Crystal; Symmetry; Case; Functional; Remark; Result
Ti₂Nb₆C₄AsP₃; Cm; -; PBEsol+DMFT; -; Sommerfeld coefficient γ 11.46 mJ/(mol K²)
Ba₂Pd₄Zn₃Sn; P4̄m2; -; r2SCAN; -; "formation energy relative to the convex hull 108 meV per atom; cohesive energy 3.39 eV per atom; total DOS at the Fermi energy 0.50 per eV per atom; γ_band 11.9 mJ/(mol K²); crystallographic density D_x 7.72 g cm⁻³; formation energy with SOC -0.571 eV per atom"
ZrTiSn₂Se₂; P4mm; at 4 GPa; PBEsol+DMFT; -; Sommerfeld coefficient γ 6.396 mJ/(mol K²)
Sr₃CaZn₄; P4/mmm; -; r2SCAN; -; "formation energy relative to the convex hull 45 meV per atom; cohesive energy 1.84 eV per atom; total DOS at the Fermi energy 0.67 per eV per atom; γ_band 12.72 mJ/(mol K²); crystallographic density D_x 4.18 g cm⁻³"
amorphous Zr61Si29Y10 oxide; -; -; r2SCAN+rVV10; a learned potential made the glass; "vibrational contribution to the entropy at 300 K 2.13 k_B per atom; zero-point energy 78.0 meV per atom"
La4Ni8AgPdSb6; I-42m; -; PBEsol+DMFT; -; Sommerfeld coefficient γ 32.82 mJ/(mol K²)
MoRu₅Ga₄; P4/mmm; -; r2SCAN; -; "formation energy relative to the convex hull 63 meV per atom; cohesive energy 5.13 eV per atom; total DOS at the Fermi energy 0.78 per eV per atom; γ_band 18.4 mJ/(mol K²); crystallographic density D_x 10.65 g cm⁻³"
CuPt₃O₈; R3̄m; -; r2SCAN+rVV10; -; "vibrational entropy S_vib at T = 50 K 17 J/(mol K); vibrational entropy S_vib at T = 100 K 50 J/(mol K); vibrational entropy S_vib at T = 200 K 128 J/(mol K); vibrational entropy S_vib at T = 298 K 203 J/(mol K); vibrational entropy S_vib at T = 600 K 377 J/(mol K); vibrational entropy S_vib at T = 1000 K 522 J/(mol K)"
V₁₀Si₆P; P3̄1m; -; r2SCAN; -; "formation energy relative to the convex hull 0.0 meV per atom; cohesive energy 5.26 eV per atom; total DOS at the Fermi energy 0.63 per eV per atom; γ_band 25.3 mJ/(mol K²); crystallographic density D_x 5.38 g cm⁻³"
Sc₆Ru₅Pt; Cmmm; -; r2SCAN; -; "formation energy relative to the convex hull 0.0 meV per atom; cohesive energy 5.85 eV per atom; total DOS at the Fermi energy 0.54 per eV per atom; γ_band 15.2 mJ/(mol K²); crystallographic density D_x 8.18 g cm⁻³; formation energy with SOC -0.734 eV per atom"
KAgTe; P6₃/mmc; -; r2SCAN+rVV10; -; "C_V,m at 50 K 42.0 J/(mol K); C_V,m at 100 K 63.0 J/(mol K); C_V,m at 200 K 71.4 J/(mol K); C_V,m at 298 K 73.2 J/(mol K); C_V,m at 600 K 74.4 J/(mol K); C_V,m at 1000 K 74.7 J/(mol K)"
NiZr(BO₃)₂; R3̄; -; r2SCAN, quasi-harmonic to first order, at constant pressure, with the electrons' part, if any; -; r2SCAN isobaric heat capacity at 300 K 159 J/(mol K)